DFT results

crystal & symmetry & system & method & result \\
\hline
C₁₃H₁₄N₂O₃ & P1̄ & - & r²SCAN+rVV10 & E_hull 220 meV atom⁻¹; cohesion energy 4.92 eV/atom; crystal density 1.43 g/cc \\
Ca8AuGa2 & C2/m & - & r²SCAN & stiffness coefficient c46 3.2 GPa \\
Be2BO2(BO3) & Ima2 & - & r²SCAN & maximum directional lattice thermal conductivity at 300 K from the Boltzmann transport equation with r2SCAN 28.47 W/m-K \\
Ni-Pd-Cu compound NiPd₂Cu₃ & P4/mmm & - & r²SCAN & magnetic moment per atom 0.00 μ_B/atom \\
lithium strontium niobium nitride Li₃SrNbN₃ & R3̄ & - & r²SCAN & ab-plane hole mass 6.5 mₑ; c-axis hole mass mh,c 12 mₑ \\
La-Mg-In compound LaMgIn₂ & Cmcm & - & r²SCAN & position of the reflectivity dip 520 nm; dip reflectance 56 % \\
calcium gallium antimonide CaGa₂Sb₂ & R3̄m & - & r²SCAN+rVV10 & PDOS(EF) of calcium 3d orbitals per eV per atom of Ca 0.019; PDOS(EF) of gallium 4s orbitals per eV per atom of Ga 0.027; PDOS(EF) of gallium 4p orbitals per eV per atom of Ga 0.006; PDOS(EF) of antimony 5s orbitals per eV per atom of Sb 0.003; PDOS(EF) of antimony 5p orbitals per eV per atom of Sb 0.031 \\
AgCo5S8 & F-43m & at 600 K & r²SCAN & third-order force as a percentage of the second-order force for classical thermal displacements 22; four-phonon scattering as a percentage of all scattering of heat-carrying phonons 9; percent of lattice heat conduction due to interband phonon tunneling 3 \\